Simulation summary

With an independent-particle absorption spectrum (r2SCAN, shifted to HSE06's gap), we obtain for monoclinic SrCa(O₂)₂ [C2/m] (gap: HSE06, wavelength: 589, thickness: 500) a theoretical optical absorption edge minus bandgap of 0.15 eV, a RI at 589 nm of 1.79 and a birefringence (λ = 589 nm) of 0.185.
With r2SCAN+U, we obtain for trigonal BaMnCr₂O₈ [P-3m1] a number of electrons in occupied 2p states per O atom of 4.8 and an occupied O 2p band center relative to the valence band maximum of -3.32 eV.
Calculations on ScTiCu4 [P4/mmm] with r2SCAN meta-GGA yield a ΔEf of -0.18 eV per atom.
Calculations on triclinic Gd₅Y₁₁O₂₄ [P1] with r2SCAN meta-GGA yield a ΔEf of -3.82 eV per atom.
Calculations on a substitutional F impurity at the O site (site 5 of 5) in triclinic Li₄TeO₅ [P-1] (1 out of 20) with r2SCAN+rVV10 yield a substitution energy of -0.11 eV.
Calculations on tetragonal Ni₂IrSi [P4/mmm] with r2SCAN meta-GGA yield a ΔEf of -0.39 eV per atom.
With r2SCAN shifted to the HSE06 gap + spin-orbit coupling, we obtain for trigonal Rb₂Y₂Te₃Se [P3m1] a refractive index extrapolated to infinite wavelength of 2.42, an ε_inf of 5.86, a RI at 589 nm of 2.70, an optical anisotropy Δn in the long-wavelength limit of 0.126, a birefringence (λ = 589 nm) of 0.240 and a direct optical absorption onset E_onset at 1 μm⁻¹ of 2.63 eV.
With r2SCAN meta-GGA, we obtain for monoclinic CsLiPu₂F₈ [P2/m] an electron effective mass along c of 16 mₑ.
With r2SCAN+rVV10, we obtain for amorphous In93Zn7 oxide (remark: a learned potential made the glass; this method failed its lab check; its conductivities tend to be low) an Allen-Feldman thermal conductivity at 600 K of 0.901 W/(m·K).
Calculations on monoclinic LaMnOSe₂ [C2/m] (300 K) with r2SCAN meta-GGA (remark: metallic, and in good metals electrons carry most of the heat; the lattice part leaves out scattering by electrons, so may be too high) yield a lattice thermal conductivity along the a axis of 3.3 W/(m·K), a κph ∥ b of 3.9 W/(m·K) and a c-axis phonon thermal conductivity kph of 2.5 W/(m·K).
Calculations on ZrTiPbOx glass (Zr:Ti:Pb = 50:30:20) with r2SCAN+rVV10 (remark: a learned potential made the glass) yield a harmonic cV at 500 K of 0.483 J/(g K) and a harmonic cV at 600 K of 0.498 J/(g K).
With r2SCAN meta-GGA, we obtain for SbP3O9 [Cc] an electron effective mass in a direction tilted 9 degrees from the c axis of 0.77 mₑ, an effective electron mass in the b direction of 1.7 mₑ and an electron effective mass m* along a direction tilted 9° from the reciprocal axis a* of 4.5 mₑ.
Calculations on hexagonal Sc₂Co₃Si [P6₃/mmc] with r2SCAN meta-GGA yield a bulk modulus of 137 GPa.
Calculations on tetragonal Sr₄GeS₅ [I4] (P = 1 GPa) with optB88-vdW yield an average volume per atom of 26.3 A^3/atom.
With r2SCAN meta-GGA, we obtain for HfCo6P4 [P-6m2] a m(Hf) of 0.09 μ_B.
With r2SCAN meta-GGA, we obtain for monoclinic V₄WMn [P2/m] a D_calc of 9.01 g/cm3.
With r2SCAN meta-GGA, we obtain for Pd4Ag3Bi [I4/mmm] an unscreened intraband plasma energy of 5.09 eV, a smallest principal Drude plasma energy ħω_p of 4.27 eV, a plasmonic figure of merit −ε′/ε″ at 633 nm of 0.38, a solar-weighted absorptance of an optically thick sample of 36 %, a visible light transmittance of a 10 nm film of 28 % and a hyperbolic bandwidth of 0.00 eV.
With r2SCAN meta-GGA, we obtain for the (100) surface of ZrRhAg2 [I4/mmm] (5.7 Å film) a work function Φ of 4.38 eV.
With r2SCAN meta-GGA, we obtain for α-Y₂Si₂O₇ a theoretical direct gap Eg,dir of 5.602 eV.
With r2SCAN meta-GGA, we obtain for monoclinic Sr₂CeOsO₆ [P2₁/c] a ΔEf of -2.70 eV per atom.
With r2SCAN meta-GGA, we obtain for tetragonal VPd₆Zn [P4/mmm] a density of states at the Fermi level of 0.59 per eV per atom.
With HSE06 hybrid DFT, we obtain for monoclinic Sr₂SnO₂Se₂ [C2/m] a theoretical energy gap of 2.73 eV.
With PBEsol+D3, we obtain for tetragonal Hg₃S₂Se [P-4m2] (ordered P-4m2 structure with 22% unlike-atom pairs) (remark: doubtful: it includes the strain energy of another functional's geometry) a ΔEf of -0.26 eV per atom.
Calculations on hexagonal Pt₇Pd₂ [P-62m] with MGGAC yield a mean density of states in a window of roughly ±0.2 eV centred on EF of 1.665 states/eV per atom.